Calculated properties

LuSi2 in P6/mmm; r2SCAN; conventional cell volume (3 atoms): 53.73 Å³
monoclinic Si5Ge3Sn2 in Cm; GFN1-xTB (tight binding); volume of the conventional unit cell: 484.1 Å³; number of formula units Z: 2